DFT results

[LDA] Mg2O3Sr (P-3m1, #164): hole mass (harmonic mean over directions) = 0.824 m_e, shear modulus (Hill average) = 82.89 GPa, Young's modulus (Hill average) = 206.9 GPa, elastic constant C11 = 227.7 GPa, elastic constant C12 = 91.97 GPa
[RPA+ on HSE06's orbitals] bixbyite indium sesquioxide, molybdenum hopping between interstitial positions, q = +3, unpaired electrons: 3 (remark: At the lowest form or the saddle a carrier is only weakly bound, and spreads over much of the supercell; r2SCAN's value in the smaller cell, where this and the later corrections are taken, differs from the larger cell's by 0.21 eV; HSE06's own value at that k-point differs by 0.55 eV from that with the cell's usual sampling, so the defect's levels disperse or its state differs; The program warned of gap_may_close; this method missed its lab check): migration barrier (in all three dimensions) = 2.52 eV
[r2SCAN+rVV10] LaZn(110) [Pm-3m]/AlSb(110) [F-43m] junction: shortest distance across = 2.62 Å, interface dipole = -1.02 eV
[r²SCAN] thallium(I) metaborate (TlBO2) (P41, #76), B 1s core electrons, reference: ZrB2, in space group 191: binding energy from the valence band top = 189.47 eV, binding energy shift = 1.57 eV, initial state part of the shift = -1.08 eV, screening part of the shift = 2.65 eV
[r²SCAN] Au8Ge2Mg (C2/m, #12): reflectance (450 nm) = 66 %, reflectance (550 nm) = 72 %, reflectance (633 nm) = 75 %, reflectance (650 nm) = 75 %
[r²SCAN] Y3AsSe6 (Cmc21): r2SCAN gap without the coupling = 1.26 eV
[r²SCAN] Co5Zn (C2/m, #12): elastic constant (C46) = 18.7 GPa
[r²SCAN] Ni6Si5 (P21/m, #11): bulk modulus = 178 GPa
[r²SCAN] AgAuGa4 (P4/mmm): unscreened plasma energy of free electrons = 7.85 eV, least unscreened plasma energy over polarisations = 7.69 eV, lowest plasmon = 14.16 eV, plasmonic quality −ε1/ε2 at 633 nm = 0.05, sunlight absorbed by an opaque piece = 23 %, daylight through a 10 nm film = 10 %
[HSEsol+SOC] AsGe2PRu4Sr2 (Amm2, #38), -2% biaxial strain in the (100) plane: density of states within about 0.2 eV of the Fermi level = 0.318 states/eV per atom, energy relative to the unstrained cell = 10.62 meV/atom, mean in-plane stress, positive in tension = -4.964 GPa
[HSE06] CrF6NaZn (P-31c, #163): calculated band gap = 6.01 eV
[r²SCAN] BaGa3Ru (Pm-3m, #221): permittivity at 633 nm (ε1) = 13, permittivity at 633 nm (ε2) = 14
[HSE06] BeGeMgO4 (I-4, #82): calculated least direct gap = 5.95 eV, calculated band gap with spin-orbit coupling = 5.83 eV
[r2SCAN with HSE06 band edges] paracelsian-type Ga2O8Si2Sr, silicon monovacancy (V_Si), site 4e at 0.45 0.7 0.06, in the growth that favours it most: formation energy with Fermi level at valence band top (charge +2) = 3.43 eV, formation energy with Fermi level at valence band top (charge +1) = 4.16 eV, formation energy with Fermi level at valence band top (charge 0) = 6.11 eV, formation energy with Fermi level at valence band top (charge -1) = 9.07 eV, formation energy with Fermi level at valence band top (charge -2) = 12.39 eV, formation energy with Fermi level at valence band top (charge -3) = 16.34 eV
[PET-OMat-S (machine-learned potential)] Be3Cd3S2Se4 (P3m1, #156) (remark: without LO-TO splitting): highest zone-center phonon frequency = 581 cm⁻¹
[DD-RSH-CAM] O9Ta2Te2 (P21/c, #14), tellurium on the tantalum site (Te_Ta), site 4e at 0.37 0.0 0.6: transition level above valence band (+1/-1) = 3.65 eV, transition level below conduction band (+1/-1) = 2.21 eV
[r2SCAN shifted to the HSE06 gap + SOC] Bi2K3Te6Y (C2/m, #12): calculated onset above band gap = 0.18 eV, onset of direct absorption at 10 per μm = 1.72 eV, direct absorption at 589 nm = 30 per μm, efficiency of an ideal solar cell 0.5 μm thick by direct absorption = 25.1 %
[r²SCAN] GaIn4Mg2 (P1, #1): states at the Fermi level = 0.37 per eV per atom
[r²SCAN] Zn3Ti2N4 (R3m): net magnetic moment = 0.00 μB per atom
[r²SCAN] InSn2Y2 (P4/mbm, #127), neutral yttrium on the indium site (Y_In), 30-atom cell: mean outward shift of the defect site's first shell of neighbours = -0.072 Å, largest shift of a host atom = 1.278 Å
[HSE06] F3K3O3Te (R3, #146): calculated smallest direct gap = 4.748 eV
[r2SCAN+U+rVV10 and HSE06] beta-titanium(III) bromide: static dielectric constant = 6.4
[r²SCAN] NbO6RhRu (P-31c, #163): bulk over shear modulus = 2.58, longitudinal sound speed = 7.47 km/s, transverse sound speed = 3.78 km/s, mean sound speed = 4.24 km/s, Debye temperature = 572 K, minimum lattice thermal conductivity = 1.7 W/(m K)
[r²SCAN] Ca3In2 (P42/mnm): nearest neighbours (In–In) = 3.11 Å, nearest neighbours (Ca–In) = 3.24 Å
[r2SCAN+rVV10] As2Ge3Sr16Te7 (P1, #1): calculated band gap = 1.30 eV
[r²SCAN] Au2CaF8 (I422, #97), at 300 K: lattice thermal conductivity within one 100 nm grain (a) = 1.6 W/(m K), lattice thermal conductivity within one 100 nm grain (b) = 1.6 W/(m K), lattice thermal conductivity within one 100 nm grain (c) = 2.4 W/(m K)
[LDA] Ba3Bi2C7 (I4/mmm, #139): density of states within about 0.4 eV of the Fermi level = 0.826 states/eV per atom
[r²SCAN] HfTiCrMn3 (R-3m): density = 8.32 g/cm³, energy above competing phases = 12 meV/atom, cohesive energy = 4.16 eV/atom, states at Fermi level = 0.48 per eV per atom
[r²SCAN] CoHf6Ru5 (Immm, #71): formation energy = -0.77 eV per atom
[r2SCAN+rVV10] PSSe3Y (P-1, #2), (001) surface, Se-terminated, with SeS beneath: surface energy = 0.13 J/m²
[r²SCAN] LaMoMnSi2 (I-4m2): states at the Fermi level = 0.53 per eV per atom
[r²SCAN] BaSn6Sr2 (P6/mmm, #191): plasma frequency = 4.21 eV, rms Fermi velocity = 7.45 ×10⁵ m/s, resistivity times mean free path = 22.3 ×10⁻¹⁶ Ω m², lowest plasma frequency = 3.11 eV, highest plasma frequency = 4.66 eV, resistivity times mean free path along best axis = 19.4 ×10⁻¹⁶ Ω m²